DFT results

1. AgPd₃Se₆ [P2₁/m]: r2SCAN plasma frequency ωp 1.54 eV, rms band velocity at the Fermi level 2.89 ×10⁵ m/s, product of electrical resistivity ρ and carrier mean free path λ 62.1 ×10⁻¹⁶ Ω m², lowest Drude plasma frequency 0.50 eV, maximum Drude plasma frequency 2.35 eV, ρ × λ (best axis) 28.0 ×10⁻¹⁶ Ω m²
2. Ti₅WRu₆ [Immm]: r2SCAN plasma frequency ωp 3.67 eV, rms band velocity at the Fermi level 4.27 ×10⁵ m/s, product of electrical resistivity ρ and carrier mean free path λ 16.8 ×10⁻¹⁶ Ω m², lowest Drude plasma frequency 3.43 eV, maximum Drude plasma frequency 3.97 eV, ρ × λ (best axis) 13.7 ×10⁻¹⁶ Ω m²
3. ordered Hf₀.₅Ti₀.₅As [P3̄m1]: r2SCAN plasma frequency ωp 3.48 eV, rms band velocity at the Fermi level 3.67 ×10⁵ m/s, product of electrical resistivity ρ and carrier mean free path λ 15.8 ×10⁻¹⁶ Ω m², lowest Drude plasma frequency 3.01 eV, maximum Drude plasma frequency 4.28 eV, ρ × λ (best axis) 11.3 ×10⁻¹⁶ Ω m²
4. Ca₂Ir₃Sn [R3̄m]: r2SCAN plasma frequency ωp 3.42 eV, rms band velocity at the Fermi level 3.56 ×10⁵ m/s, product of electrical resistivity ρ and carrier mean free path λ 16.2 ×10⁻¹⁶ Ω m², lowest Drude plasma frequency 3.20 eV, maximum Drude plasma frequency 3.83 eV, ρ × λ (best axis) 15.0 ×10⁻¹⁶ Ω m²
5. Pd₃RhSe₈ [R3̄m]: r²SCAN+rVV10 plasma frequency ωp 2.25 eV, rms band velocity at the Fermi level 3.65 ×10⁵ m/s, product of electrical resistivity ρ and carrier mean free path λ 40.4 ×10⁻¹⁶ Ω m², lowest Drude plasma frequency 1.71 eV, maximum Drude plasma frequency 2.47 eV, ρ × λ (best axis) 36.1 ×10⁻¹⁶ Ω m²
6. TaAgAl [P2₁/m]: r2SCAN plasma frequency ωp 4.38 eV, rms band velocity at the Fermi level 5.16 ×10⁵ m/s, product of electrical resistivity ρ and carrier mean free path λ 14.0 ×10⁻¹⁶ Ω m², lowest Drude plasma frequency 3.87 eV, maximum Drude plasma frequency 5.08 eV, ρ × λ (best axis) 10.6 ×10⁻¹⁶ Ω m²
7. YbCo₂Ge₂ [I4/mmm]: r2SCAN plasma frequency ωp 3.10 eV, rms band velocity at the Fermi level 3.11 ×10⁵ m/s, product of electrical resistivity ρ and carrier mean free path λ 16.8 ×10⁻¹⁶ Ω m², lowest Drude plasma frequency 2.91 eV, maximum Drude plasma frequency 3.43 eV, ρ × λ (best axis) 14.2 ×10⁻¹⁶ Ω m²
8. Sc₆NiGa₃ [P2₁/m]: r2SCAN plasma frequency ωp 1.53 eV, rms band velocity at the Fermi level 1.63 ×10⁵ m/s, product of electrical resistivity ρ and carrier mean free path λ 37.5 ×10⁻¹⁶ Ω m², lowest Drude plasma frequency 1.28 eV, maximum Drude plasma frequency 1.84 eV, ρ × λ (best axis) 28.7 ×10⁻¹⁶ Ω m²
9. CrV₂O₆ [C2/m]: r²SCAN+U plasma frequency ωp 1.56 eV, rms band velocity at the Fermi level 2.04 ×10⁵ m/s, product of electrical resistivity ρ and carrier mean free path λ 45.0 ×10⁻¹⁶ Ω m², lowest Drude plasma frequency 0.50 eV, maximum Drude plasma frequency 2.52 eV, ρ × λ (best axis) 18.6 ×10⁻¹⁶ Ω m²
10. Ti₂MnAg [P4/mmm]: r2SCAN plasma frequency ωp 3.89 eV, rms band velocity at the Fermi level 3.67 ×10⁵ m/s, product of electrical resistivity ρ and carrier mean free path λ 13.1 ×10⁻¹⁶ Ω m², lowest Drude plasma frequency 3.45 eV, maximum Drude plasma frequency 4.08 eV, ρ × λ (best axis) 12.1 ×10⁻¹⁶ Ω m²
11. ordered SrSn₀.₅Ge₀.₅ [P2₁/m]: r2SCAN plasma frequency ωp 2.57 eV, rms band velocity at the Fermi level 5.10 ×10⁵ m/s, product of electrical resistivity ρ and carrier mean free path λ 40.1 ×10⁻¹⁶ Ω m², lowest Drude plasma frequency 1.67 eV, maximum Drude plasma frequency 3.23 eV, ρ × λ (best axis) 26.4 ×10⁻¹⁶ Ω m²
12. La₂IrPtIn₄ [Amm2]: r2SCAN plasma frequency ωp 3.37 eV, rms band velocity at the Fermi level 4.13 ×10⁵ m/s, product of electrical resistivity ρ and carrier mean free path λ 19.6 ×10⁻¹⁶ Ω m², lowest Drude plasma frequency 3.30 eV, maximum Drude plasma frequency 3.46 eV, ρ × λ (best axis) 19.0 ×10⁻¹⁶ Ω m²
13. AuSn₂Bi [R3m]: r²SCAN+rVV10 plasma frequency ωp 7.48 eV, rms band velocity at the Fermi level 10.3 ×10⁵ m/s, product of electrical resistivity ρ and carrier mean free path λ 9.74 ×10⁻¹⁶ Ω m², lowest Drude plasma frequency 6.36 eV, maximum Drude plasma frequency 9.33 eV, ρ × λ (best axis) 6.38 ×10⁻¹⁶ Ω m²
14. Ca2PdGa5 [Cmcm]: r2SCAN plasma frequency ωp 3.34 eV, rms band velocity at the Fermi level 5.54 ×10⁵ m/s, product of electrical resistivity ρ and carrier mean free path λ 26.8 ×10⁻¹⁶ Ω m², lowest Drude plasma frequency 2.55 eV, maximum Drude plasma frequency 4.13 eV, ρ × λ (best axis) 18.4 ×10⁻¹⁶ Ω m²
15. NiAuO₂ [R3̄m]: r²SCAN+U plasma frequency ωp 4.36 eV, rms band velocity at the Fermi level 3.91 ×10⁵ m/s, product of electrical resistivity ρ and carrier mean free path λ 11.5 ×10⁻¹⁶ Ω m², lowest Drude plasma frequency 3.37 eV, maximum Drude plasma frequency 4.77 eV, ρ × λ (best axis) 10.2 ×10⁻¹⁶ Ω m²
16. YMgGa₄ [Immm]: r2SCAN plasma frequency ωp 4.94 eV, rms band velocity at the Fermi level 7.77 ×10⁵ m/s, product of electrical resistivity ρ and carrier mean free path λ 16.4 ×10⁻¹⁶ Ω m², lowest Drude plasma frequency 3.82 eV, maximum Drude plasma frequency 5.67 eV, ρ × λ (best axis) 12.8 ×10⁻¹⁶ Ω m²
17. BaLa5Sn3 [P63/mcm]: r2SCAN plasma frequency ωp 2.22 eV, rms band velocity at the Fermi level 2.98 ×10⁵ m/s, product of electrical resistivity ρ and carrier mean free path λ 32.3 ×10⁻¹⁶ Ω m², lowest Drude plasma frequency 1.60 eV, maximum Drude plasma frequency 3.12 eV, ρ × λ (best axis) 17.1 ×10⁻¹⁶ Ω m²
18. YSc [Cm]: r2SCAN plasma frequency ωp 1.77 eV, rms band velocity at the Fermi level 2.13 ×10⁵ m/s, product of electrical resistivity ρ and carrier mean free path λ 34.7 ×10⁻¹⁶ Ω m², lowest Drude plasma frequency 1.12 eV, maximum Drude plasma frequency 2.44 eV, ρ × λ (best axis) 18.7 ×10⁻¹⁶ Ω m²
19. V₂WS₆ [C2/m]: r²SCAN+rVV10 plasma frequency ωp 0.98 eV, rms band velocity at the Fermi level 1.78 ×10⁵ m/s, product of electrical resistivity ρ and carrier mean free path λ 102 ×10⁻¹⁶ Ω m², lowest Drude plasma frequency 0.46 eV, maximum Drude plasma frequency 1.42 eV, ρ × λ (best axis) 52.2 ×10⁻¹⁶ Ω m²
20. LaPd6Sn4 [P-6m2]: r2SCAN plasma frequency ωp 3.54 eV, rms band velocity at the Fermi level 4.37 ×10⁵ m/s, product of electrical resistivity ρ and carrier mean free path λ 18.9 ×10⁻¹⁶ Ω m², lowest Drude plasma frequency 3.29 eV, maximum Drude plasma frequency 3.98 eV, ρ × λ (best axis) 14.3 ×10⁻¹⁶ Ω m²
21. MoRh₅ [Cmmm]: r2SCAN plasma frequency ωp 5.55 eV, rms band velocity at the Fermi level 4.66 ×10⁵ m/s, product of electrical resistivity ρ and carrier mean free path λ 8.08 ×10⁻¹⁶ Ω m², lowest Drude plasma frequency 4.78 eV, maximum Drude plasma frequency 6.19 eV, ρ × λ (best axis) 6.56 ×10⁻¹⁶ Ω m²
22. Ta₅Nb₆Mo [Cmmm]: r2SCAN plasma frequency ωp 6.66 eV, rms band velocity at the Fermi level 4.96 ×10⁵ m/s, product of electrical resistivity ρ and carrier mean free path λ 5.93 ×10⁻¹⁶ Ω m², lowest Drude plasma frequency 6.02 eV, maximum Drude plasma frequency 7.71 eV, ρ × λ (best axis) 4.52 ×10⁻¹⁶ Ω m²
23. Ni₂AgZn₃ [P4/mmm]: r2SCAN plasma frequency ωp 6.51 eV, rms band velocity at the Fermi level 8.00 ×10⁵ m/s, product of electrical resistivity ρ and carrier mean free path λ 10.2 ×10⁻¹⁶ Ω m², lowest Drude plasma frequency 6.02 eV, maximum Drude plasma frequency 7.38 eV, ρ × λ (best axis) 9.20 ×10⁻¹⁶ Ω m²
24. Ca₂GaSi [Amm2]: r2SCAN plasma frequency ωp 2.62 eV, rms band velocity at the Fermi level 4.81 ×10⁵ m/s, product of electrical resistivity ρ and carrier mean free path λ 36.1 ×10⁻¹⁶ Ω m², lowest Drude plasma frequency 1.39 eV, maximum Drude plasma frequency 3.90 eV, ρ × λ (best axis) 17.0 ×10⁻¹⁶ Ω m²